Calculated properties

MnRhP2 (Pmc21)
functional: DFT-r2SCAN
elastic constant (C11): 199 GPa
elastic constant (C12): 77.7 GPa
elastic constant (C13): 50.1 GPa
elastic constant (C22): 228 GPa
elastic constant (C23): 61.7 GPa
elastic constant (C33): 225 GPa

NdCuAl3 (I4mm)
functional: DFT-r2SCAN
elastic constant (C11): 165 GPa
elastic constant (C12): 38.5 GPa
elastic constant (C13): 67.7 GPa
elastic constant (C33): 139 GPa
elastic constant (C44): 70.1 GPa
elastic constant (C66): 65.2 GPa